glassy Se65Si35 was studied in r2SCAN+rVV10 (remark: a learned potential made the glass), where its vibrational contribution to the entropy at 300 K equals 4.08 k_B per atom and its zero-point vibrational energy equals 40.2 meV atom⁻¹.
monoclinic Sc-Rh-Cu compound Sc4Rh2Cu3 [C2/m] was studied in r2SCAN, where its hull distance equals 101 meV atom⁻¹, its energy of cohesion equals 4.82 eV/atom, its D(EF) equals 0.54 per eV per atom, its Sommerfeld constant without mass enhancement equals 11.43 mJ/(mol K²) and its crystal density equals 6.54 g/cm³.
Within PBEsol+DMFT, trigonal HfMoSe3Te [P3m1] is found to have a Sommerfeld coefficient γ of 4.152 mJ/(mol K²).
monoclinic lanthanum iridium arsenide La6Ir3As [P21/m] was studied in r2SCAN, where its hull distance equals 26 meV atom⁻¹, its energy of cohesion equals 5.71 eV/atom, its D(EF) equals 0.56 per eV per atom, its Sommerfeld constant without mass enhancement equals 13.3 mJ/(mol K²), its crystal density equals 8.35 g/cm³ and its DFT+SOC formation energy equals -0.900 eV/atom.
monoclinic barium cerium copper telluride Ba2CeCu2Te5 [C2/m] was studied in r2SCAN+rVV10, where its hull distance equals 11 meV atom⁻¹, its energy of cohesion equals 4.27 eV/atom, its D(EF) equals 0.72 per eV per atom, its Sommerfeld constant without mass enhancement equals 17.1 mJ/(mol K²), its crystal density equals 6.26 g/cm³ and its DFT+SOC formation energy equals -1.314 eV/atom.
Cu-alloyed Ag3In (Cu site fraction 5/15 on the Ag sublattice) was studied in r2SCAN, where its volumetric change from elements to compound equals -6.73 %, its ΔfH equals -0.000735 eV/atom and its energy relative to competing phases equals 0.044 eV/atom.
tetragonal Ni-Cu-Zn-Ga compound NiCuZnGa [P4mm] was studied in r2SCAN, where its hull distance equals 69 meV atom⁻¹, its energy of cohesion equals 3.41 eV/atom, its D(EF) equals 0.33 per eV per atom, its Sommerfeld constant without mass enhancement equals 3.08 mJ/(mol K²) and its crystal density equals 8.72 g/cm³.
ScZr4C4O [I4/m] (element: O) was studied in a learned potential, harmonic, at constant volume, without any electrons' part, on a structure that the potential relaxed and DFT didn't, where its constant-volume heat capacity CV at 298 K (MLIP, harmonic approximation) equals 188 J/(mol K).
Eu2SbH [P4/nmm] was studied in r2SCAN, where its hull distance equals 0.0 meV atom⁻¹, its energy of cohesion equals 3.39 eV/atom, its D(EF) equals 0.36 per eV per atom, its Sommerfeld constant without mass enhancement equals 3.36 mJ/(mol K²), its crystal density equals 7.09 g/cm³ and its DFT+SOC formation energy equals -1.084 eV/atom.
rhombohedral strontium palladium aluminum oxide Sr2PdAlO6 [R-3m] was studied in r2SCAN, where its hull distance equals 73 meV atom⁻¹, its energy of cohesion equals 5.06 eV/atom, its D(EF) equals 0.21 per eV per atom, its Sommerfeld constant without mass enhancement equals 4.9 mJ/(mol K²) and its crystal density equals 5.54 g/cm³.
orthorhombic La-Pd-Au compound La3Pd2Au3 [Cmcm] was studied in r2SCAN, where its hull distance equals 0.0 meV atom⁻¹, its energy of cohesion equals 4.68 eV/atom, its D(EF) equals 0.51 per eV per atom, its Sommerfeld constant without mass enhancement equals 9.60 mJ/(mol K²), its crystal density equals 10.52 g/cm³ and its DFT+SOC formation energy equals -0.909 eV/atom.
L12 Zr3Al was studied in r2SCAN, where its hull distance equals 0.0 meV atom⁻¹, its energy of cohesion equals 5.47 eV/atom, its D(EF) equals 0.68 per eV per atom, its Sommerfeld constant without mass enhancement equals 6.44 mJ/(mol K²) and its crystal density equals 5.95 g/cm³. As measured, it has a density of 5.971 g/cm³ (X-ray density).
cubic La-Rh-Ga compound La4RhGa12 [Im-3m] was studied in r2SCAN, where its hull distance equals 97 meV atom⁻¹, its energy of cohesion equals 3.88 eV/atom, its D(EF) equals 0.37 per eV per atom, its Sommerfeld constant without mass enhancement equals 14.8 mJ/(mol K²) and its crystal density equals 7.10 g/cm³.
PdPtBi4 [P4/mmm] was studied in r2SCAN+rVV10, where its hull distance equals 36 meV atom⁻¹, its energy of cohesion equals 3.67 eV/atom, its D(EF) equals 0.33 per eV per atom, its Sommerfeld constant without mass enhancement equals 4.62 mJ/(mol K²), its crystal density equals 12.16 g/cm³ and its DFT+SOC formation energy equals -0.126 eV/atom.
Within r2SCAN, tetragonal Hf-Fe-Co compound Hf4FeCo3 [I4/mmm] is found to have a hull distance of 7 meV atom⁻¹, an energy of cohesion of 5.89 eV/atom, a D(EF) of 0.42 per eV per atom, a Sommerfeld constant without mass enhancement of 8.00 mJ/(mol K²), a crystal density of 12.43 g/cm³ and a DFT+SOC formation energy of -0.362 eV/atom.
Within r2SCAN, rhombohedral iron copper antimonide Fe3CuSb12 [R-3] is found to have a hull distance of 47 meV atom⁻¹, an energy of cohesion of 2.98 eV/atom, a D(EF) of 0.016 per eV per atom, a Sommerfeld constant without mass enhancement of 0.6 mJ/(mol K²), a crystal density of 7.30 g/cm³ and a DFT+SOC formation energy of 0.050 eV/atom.
Within PBEsol+DMFT at 600 K with a fixed double counting, paramagnetic, Co2B [I4/mcm] (double counting: fixed, kelvin: 600) is found to have a charge gap of the paramagnetic DMFT solution of 0.0 eV, a DMFT quasiparticle mass enhancement m*/mb of 1.80, a γ per formula unit (DMFT) of 33.6 mJ/(mol K²), a largest long-time local moment (z component, paramagnetic DMFT) of 0.50 Bohr magnetons and a max. local √⟨m_z²⟩ (DMFT) of 1.49 Bohr magnetons. Experimentally, Co2B (I4/mcm) has a band gap of 0 eV (a metal, no gap) and a Sommerfeld coefficient of 13.401 mJ/(mol K²).
monoclinic Ti4N3SO [Cm] (-0.8% (001) biaxial strain) was studied in PBEsol+DMFT, where its Sommerfeld coefficient γ equals 10.683 mJ/(mol K²).
Within a learned potential, harmonic, on a structure that the potential relaxed and DFT didn't, monoclinic Sc9Ta3Mo8Ge4Si12 [Pm] (element: Ge) is found to have an upper-to-lower edge frequency ratio of the lowest phonon band gap (machine-learning potential, 1 if no gap) of 1.03, a zero-point energy from a machine-learned potential of 46.0 meV atom⁻¹, a vibrational entropy at 298 K from a machine-learning potential of 868 J/(mol K), a MLIP-predicted mean germanium phonon frequency of 218 cm^-1 and a √⟨u²⟩ per Cartesian direction for Ge at T = 298 K (machine-learned force field) of 0.060 angstrom.
Within r2SCAN, trigonal CaMg2PAs [P3m1] is found to have an entropy at 298.15 K of 136.90 J/(mol K).
Within r2SCAN, tetragonal strontium palladium indium germanide SrPd2InGe [P4/nmm] is found to have a hull distance of 0.0 meV atom⁻¹, an energy of cohesion of 3.99 eV/atom, a D(EF) of 0.53 per eV per atom, a Sommerfeld constant without mass enhancement of 6.30 mJ/(mol K²) and a crystal density of 7.61 g/cm³.
Within r2SCAN, monoclinic TlPO3 [P21/c] is found to have a S_vib(50 K) of 32.5 J/(mol K), a S_vib(100 K) of 62.5 J/(mol K), a S_vib(200 K) of 105.0 J/(mol K), a S_vib(298 K) of 136.5 J/(mol K), a S_vib(600 K) of 205.5 J/(mol K) and a S_vib(1000 K) of 264.0 J/(mol K).
Within PBEsol+DMFT, the (110) surface of MoRh2Zn [P4/mmm] (3.9 Å film) is found to have a Sommerfeld coefficient γ of 13.280 mJ/(mol K²).
rhombohedral Ba2PCl [R-3m] was studied in PBEsol, where its lowest zone-center optical phonon frequency (negative if imaginary) equals 74.76 cm^-1, its mean linear expansion coefficient α at 300 K equals 19.83 10⁻⁶/K, its average Grüneisen parameter at 300 K equals 1.520, its Cp at 300 K equals 99.36 J/(mol K) and its entropy at 298.15 K equals 171.12 J/(mol K).
Within r2SCAN, rhombohedral ThNF [R-3m] is found to have a S_vib(50 K) of 5.4 J/(mol K), a S_vib(100 K) of 20.1 J/(mol K), a S_vib(200 K) of 49.2 J/(mol K), a S_vib(298 K) of 72.6 J/(mol K), a S_vib(600 K) of 119.7 J/(mol K) and a S_vib(1000 K) of 156.9 J/(mol K).
La4Si2O7S3 [I41/amd] was studied in r2SCAN, where its S_vib(50 K) equals 32 J/(mol K), its S_vib(100 K) equals 107 J/(mol K), its S_vib(200 K) equals 254 J/(mol K), its S_vib(298 K) equals 368 J/(mol K), its S_vib(600 K) equals 606 J/(mol K) and its S_vib(1000 K) equals 800 J/(mol K).
Within r2SCAN, BaPtGe3 [I4mm] is found to have a S_vib(50 K) of 24.5 J/(mol K), a S_vib(100 K) of 75.5 J/(mol K), a S_vib(200 K) of 149.0 J/(mol K), a S_vib(298 K) of 196.5 J/(mol K), a S_vib(600 K) of 282.0 J/(mol K) and a S_vib(1000 K) of 345.5 J/(mol K).
Within r2SCAN, monoclinic vanadium sulfide V3S4 [C2/m] is found to have a S_vib(50 K) of 6.3 J/(mol K), a S_vib(100 K) of 35.0 J/(mol K), a S_vib(200 K) of 106.4 J/(mol K), a S_vib(298 K) of 163.1 J/(mol K), a S_vib(600 K) of 276.5 J/(mol K) and a S_vib(1000 K) of 364.0 J/(mol K).
Within r2SCAN, Y2PdZn16 [R3m] is found to have a hull distance of 0.0 meV atom⁻¹, an energy of cohesion of 2.22 eV/atom, a D(EF) of 0.33 per eV per atom, a Sommerfeld constant without mass enhancement of 14.8 mJ/(mol K²) and a crystal density of 7.52 g/cm³.
Within r2SCAN, hexagonal Mn-Al compound Mn3Al10 [P63/mmc] is found to have a hull distance of 0.0 meV atom⁻¹, an energy of cohesion of 3.72 eV/atom, a D(EF) of 0.33 per eV per atom, a Sommerfeld constant without mass enhancement of 10.1 mJ/(mol K²) and a crystal density of 3.75 g/cm³. Measurements on it find a density of 3.708 g/cm³ (X-ray).
orthorhombic strontium silver silicide Sr3AgSi2 [Pnma] was studied in r2SCAN, where its hull distance equals 84 meV atom⁻¹, its energy of cohesion equals 3.31 eV/atom, its D(EF) equals 0.69 per eV per atom, its Sommerfeld constant without mass enhancement equals 9.72 mJ/(mol K²) and its crystal density equals 3.93 g/cm³.
Within r2SCAN, monoclinic ruthenium silicide Ru2Si [C2/m] is found to have a hull distance of 61 meV atom⁻¹, an energy of cohesion of 6.13 eV/atom, a D(EF) of 0.61 per eV per atom, a Sommerfeld constant without mass enhancement of 4.35 mJ/(mol K²) and a crystal density of 9.85 g/cm³. Experiment gives Ru2Si (Pnma) a density of 9.749 g/cm³ (X-ray).